WB glass (atomic ratio W:B = 62:38); r2SCAN (remark: a learned potential made the glass; this method failed its lab check); total thermal conductivity at 600 K: 9.71 W m⁻¹ K⁻¹
MoNi glass (atomic ratio Mo:Ni = 65:35); r2SCAN (remark: a learned potential made the glass; this method failed its lab check); total thermal conductivity at 600 K: 14.0 W m⁻¹ K⁻¹
MoTaNi glass (atomic ratio Mo:Ta:Ni = 59:29:12); r2SCAN (remark: a learned potential made the glass; some cells are partly ordered; this method failed its lab check); total thermal conductivity at 600 K: 13.1 W m⁻¹ K⁻¹
TaIrSi glass (atomic ratio Ta:Ir:Si = 65:21:14); r2SCAN (remark: a learned potential made the glass; this method failed its lab check); total thermal conductivity at 600 K: 8.49 W m⁻¹ K⁻¹